Computed values

[a calculation of effective masses (r2SCAN on HSE06's structure, without spin-orbit coupling)] Ba2SrAsN (space group Ama2): mean hole mass = 0.37 mₑ, density-of-states mass of the electrons = 0.55 mₑ, electron mass in the lightest direction = 0.34 mₑ, electron mass in the heaviest direction = 1.46 mₑ, electrons' distance to the next band at their edge = 0.21 eV, density-of-states mass of the holes = 0.40 mₑ